According to r2SCAN+rVV10, C₂₁H₁₇NO in #4 has a shortest C–H bond length of 1.08 Å, a shortest C–O bond length of 1.23 Å, a shortest C–N bond length of 1.37 Å and a C–C nearest-neighbor distance of 1.38 Å.

According to r2SCAN+rVV10, Ge2 Se4 Si1 in #14 has an energy above the ground-state hull of 36 meV atom⁻¹, a cohesive energy per atom of 3.71 eV atom⁻¹ and a crystallographic density Dx of 4.50 g/cc.

At the r2SCAN with HSE06 band edges level, a vacant Fe site in gudmundite (FeSbS) (remark: further charges may be stable) shows a ZPL energy for hole capture by the 0 charge state of 0.73 eV, a Franck–Condon shift for hole capture at charge 0 of 0.11 eV, a mean phonon energy of the q → q + 1 hole-capture transition with q = 0 of 25 meV, a Huang–Rhys factor S (lower bound, hole capture, q = 0) of 4.3, a ΔEb (classical, nonradiative hole capture, q = 0) of 0.87 eV and a photoluminescence peak energy for radiative recombination of a valence-band hole with the defect in charge state 0 of 0.62 eV.

According to r2SCAN + spin-orbit coupling, holes in NbNiB2 in Pnma (remark: The undoped crystal's own electrons and holes change the coefficient by 10 μV/K or more up to 10²¹ per cm³ at 300 K, up to 10²¹ at 600 K and up to 10²¹ at 900 K, and the second set's often at heavier doping and lower temperature too. Those values, of which some even have their sign reversed, hang on the overlap, and on giving electrons and holes the same relaxation time. r2SCAN can close a real gap) has a S at carrier concentration 1e+18 cm⁻³ and T = 300 K of -2 uV/K, a S at carrier concentration 1e+19 cm⁻³ and T = 300 K of -2 uV/K and a S at carrier concentration 1e+21 cm⁻³ and T = 300 K of 1 uV/K.

At the DFT (r2SCAN) level, Au7 Ba1 Ge2 in #65 shows a Ba-site Vzz of -8.76 ×10²¹ V/m², a η of the EFG at Ba of 0.09, a size of the Ba NMR quadrupolar coupling CQ of 50.0 MHz, a highest-frequency Ba NQR line of 25.0 MHz, a Ge-site Vzz of -2.57 ×10²¹ V/m² and a η of the EFG at Ge of 0.44.

According to hybrid DFT (HSE06), BaRe₂O₈·H₂O in #2 has a theoretical Eg (direct) of 5.66 eV, a theoretical band gap in the presence of spin-orbit coupling of 5.58 eV and a theoretical minimum vertical band gap in the presence of SOC of 5.64 eV.

At the r2SCAN+rVV10 level, Bi2 Cl9 Cs2 Rb1 in #150 shows an energy above the ground-state hull of 15 meV atom⁻¹, a cohesive energy per atom of 3.15 eV atom⁻¹, a crystallographic density Dx of 3.94 g/cc and a spin-orbit-corrected formation energy per atom of -1.710 eV atom⁻¹.

According to DFT (r2SCAN), Na3Bi2SbS6 in C2/m has a mean Bader atomic volume of sodium of 9.5 Å^3, a mean Bader atomic volume of bismuth of 21.6 Å^3, a mean Bader atomic volume of antimony of 20.4 Å^3 and a mean Bader atomic volume of sulfur of 31.7 Å^3.

According to r2SCAN shifted to the HSE06 gap, Be2 Cl6 Ge1 in #15 has a lowest photon energy with direct absorption coefficient α_dir ≥ 1 μm⁻¹ of 4.80 eV, a theoretical absorption edge offset above Eg of 0.49 eV, a lowest photon energy with direct absorption coefficient α_dir ≥ 10 μm⁻¹ of 4.88 eV, a linear absorption coefficient (direct transitions, 589 nm) of 0.00 per μm and a theoretical maximum power conversion efficiency of a 0.5 μm thick solar cell from direct absorption of 0.0 %.

At the DFT (r2SCAN) level, C2 Cu1 Na1 in #123 shows a volume of 17.0 Å^3/atom.

According to HSE06 + spin-orbit coupling, holes in Ba2 Hf1 S5 Zn1 in #36 has a S at carrier concentration 1e+18 cm⁻³ and T = 300 K of 537 uV/K, a S at carrier concentration 1e+19 cm⁻³ and T = 300 K of 344 uV/K, a S at carrier concentration 1e+20 cm⁻³ and T = 300 K of 180 uV/K and a S at carrier concentration 1e+21 cm⁻³ and T = 300 K of 56 uV/K.

According to MACE-MPA-0 (machine-learned potential), Cu2 Fe1 Ni1 in #119 has a minimum optical phonon frequency ω_min at the Γ point (imaginary modes negative) of 164.2 cm^-1.